First-principles data

crystal, symmetry, functional, "mean surface energy of the equilibrium shape, from slabs that a learned potential relaxed and DFT didn't [J/m²]", "share of the equilibrium shape on its main form of face, from slabs that a learned potential relaxed and DFT didn't [%]", "flatness of the equilibrium shape, from slabs that a learned potential relaxed and DFT didn't", "elongation of the equilibrium shape, from slabs that a learned potential relaxed and DFT didn't", "sphericity of the equilibrium shape, from slabs that a learned potential relaxed and DFT didn't"
La3SrSb2, P4/nmm, "a learned potential, on slabs that it relaxed and DFT didn't", 0.72, 39, 1.5, 1, 0.88